Computed values

crystal; symmetry; system; theory; remark; result; experimental value
RbPuO3; Pm-3m, no. 221; -; r2SCAN+U; -; "average QTAIM charge of Rb 0.84 e; average QTAIM charge of Pu 2.63 e; average QTAIM charge of O -1.16 e"; -
Mn3Pt; Pm-3n, no. 223; 120° magnetic order; BLYP; -; "DOS within ~0.2 eV of EF 1.586 states/eV per atom; maximum local spin moment 1.675 μ_B"; Mn3Pt (cubic, Pm-3m): ordered moment = 3 μB (for Mn, 77 K)
Mo0.5W0.5S2/PtTeSe bilayer; -; -; r2SCAN+rVV10; -; "interlayer adhesion energy 16.11 meV Å⁻²; interlayer separation 3.387 angstrom; interfacial dipole -0.035 eV"; -
CaTi2O4-type MgAl2O4; -; -; HSE06; -; computed VBM–CBM gap 7.13 eV; -
HfV6Rh; P4mm, no. 99; -; r2SCAN; -; net magnetic moment μ 0.00 μB per atom; -
C8H6F3IO6S; P-1, no. 2; -; r2SCAN+rVV10; -; "hole effective mass along a 3.5 m_0; hole effective mass at 2° from the b axis 15 m_0"; -
Ta2V3C2N3; P-6m2, no. 187; -; PBEsol; -; room-temperature resistivity 42.1 uOhm cm; -
Ti3MoGe2; P-3m1, no. 164; -; r2SCAN; -; "DOS within ~0.2 eV of EF 0.680 states/eV per atom; ħω_p (directional average) 3.440 eV; unscreened plasma energy in the basal plane 2.873 eV; c-axis Drude plasma frequency 4.359 eV; ⟨ρλ⟩ (orientational average) 13.53 10⁻¹⁶ Ω m²; basal-plane ρλ 16.78 10⁻¹⁶ Ω m²"; -
wurtzite GaAs; -; O dopant on an As site (OAs), at the chemical potential limit most favorable to the defect; r2SCAN with HSE06 band edges; further charges may be stable; "defect formation energy ΔHD,q (q = +1, EF = EV) 1.62 eV; defect formation energy ΔHD,q (q = 0, EF = EV) 2.59 eV; defect formation energy ΔHD,q (q = -1, EF = EV) 3.42 eV; defect formation energy ΔHD,q (q = -2, EF = EV) 5.10 eV; defect formation energy ΔHD,q (q = -3, EF = EV) 6.62 eV"; -
BaSi6N8; Imm2; S on N's site, site 4c at 0.22 0 0.54, in the growth that favours it most; r2SCAN with HSE06 band edges; -; defect formation energy with EF halfway between the VBM and CBM 2.42 eV; -
Fr2NaAmF6; Fm-3m, no. 225; -; r2SCAN; -; mean atomic volume 19.9 Å^3/atom; -
orthorhombic TiNiSi; Pnma; -; r2SCAN+DMFT at 600 K with a fixed double counting, paramagnetic; -; "charge gap of the paramagnetic DMFT solution 0.0 eV; largest single-axis instantaneous local moment from dynamical mean-field theory 1.60 μ_B; largest PM-state long-lived site magnetic moment along one axis calculated with DMFT 0.08 μ_B"; -
BaMgGa2Al; I-4m2, no. 119; -; r2SCAN; -; "ρ 4.567 g/cm³; average nearest-neighbor distance 2.857 angstrom; unit-cell parameter a 4.546 angstrom; c 11.54 angstrom; mean bond length between the Mg site and its 4 nearest neighbours 2.759 angstrom"; -
Fe2Pd3Pt3; Pmmm, no. 47; -; r2SCAN; -; "shear modulus 80.6 GPa; E-modulus 215 GPa; Poisson's coefficient ν 0.33; ρ 14.5 g/cm³; B 217 GPa; universal anisotropy factor AU 0.53"; -
TaO2; I41/amd; -; r2SCAN; -; "reflectivity for light of wavelength 450 nm 39 %; reflectivity for light of wavelength 550 nm 71 %; reflectivity for light of wavelength 633 nm 69 %; reflectivity for light of wavelength 650 nm 69 %"; -
K2Zn(NH2)4; P21/c; -; HSE06; -; computed VBM–CBM gap 3.73 eV; -